lanthanum sulfide La2S3 (C2/m) by r2SCAN+D3(BJ)-ATM+SOC => unit cell volume (20 atoms) 624.9 Å³, volume per atom 31.24 Å³
HfSc2Au (P4/mmm) by PBEsol => unit cell volume 82.00 Å³, number of formula units Z 1, volume per atom 20.50 Å³
platinum tantalum fluoride PtTaF6 (Fm-3m) by MACE-MPA-0 (machine-learned potential) => conventional cell volume 682.4 Å³, number of formula units Z 4, volume per atom 21.33 Å³
Cs2CaCdP2 (P-4m2) by PET-OMAD-S (machine-learned potential) => volume of the conventional unit cell 181.9 Å³, number of atoms in the cell 6
HgZn2S2Se (Imm2) by PW91 => unit cell volume (Z = 2) 285.1 Å³, volume per atom 23.76 Å³
CdZnO2 (P-4m2) by LDA => volume of the unit cell 52.60 Å³, number of formula units Z 1
iron tantalum oxide FeTaO4 (P2/c) by PBEsol => volume of the unit cell (12 atoms) 131.1 Å³
Be (P63/mmc) by PBE => conventional cell volume (2 atoms) 15.80 Å³, volume per atom 7.900 Å³